{"compound": "α-GaPO4", "space_group": "P3121", "method": "r2SCAN meta-GGA", "shear elastic modulus [GPa]": 29, "Young's modulus [GPa]": 71}
{"compound": "leiteite (zinc metaarsenite)", "system": "Ge(As), site 4e, (x, y, z) = (0.01, 0.73, 0.09), μ limit with the lowest defect E_form", "method": "r2SCAN+rVV10 with HSE06 band edges", "E_f(q = +1, E_F = E_VBM) [eV]": -0.01, "E_f(q = 0, E_F = E_VBM) [eV]": 2.01, "E_f(q = -1, E_F = E_VBM) [eV]": 4.06}
{"compound": "Na2BaNiH8", "space_group": "No. 164", "method": "r2SCAN meta-GGA", "E_form [eV per atom]": -0.3}
{"compound": "MgY2AlN", "space_group": "No. 123", "system": "Mg(Y)^0, supercell size: 40 atoms, reference: pure elements", "method": "DFT-LDA", "remark": "doubtful: it includes the strain energy of another functional's geometry", "ΔE_f [eV]": 1.8}
{"compound": "Ba2Nd7P6", "space_group": "R-3m", "method": "r2SCAN+rVV10", "E_form [eV per atom]": -1.4}
{"compound": "Ti7TaC8", "space_group": "No. 225", "system": "T = 600 K", "method": "r2SCAN meta-GGA", "upper cut-off frequency enclosing 50% of the integrated spectral thermal conductivity κ(ω) [cm^-1]": 118, "upper cut-off frequency enclosing 90% of the integrated spectral thermal conductivity κ(ω) [cm^-1]": 548}
{"compound": "Ni6ZnIn", "space_group": "P-6m2", "system": "spins ferromagnetic", "method": "optPBE-vdW", "remark": "doubtful: it includes the strain energy of another functional's geometry", "E_form [eV per atom]": 0.0}
{"compound": "Ti2Cr3Fe", "space_group": "R-3m", "method": "r2SCAN meta-GGA", "EFG V_zz (Ti) [×10²¹ V/m²]": -0.82, "Ti quadrupolar asymmetry parameter η_Q": 0.38, "Ti quadrupolar coupling magnitude [MHz]": 4.87, "highest nuclear quadrupole resonance frequency of titanium [MHz]": 1.03, "EFG V_zz (Cr) [×10²¹ V/m²]": -2.49, "Cr quadrupolar asymmetry parameter η_Q": 0.14}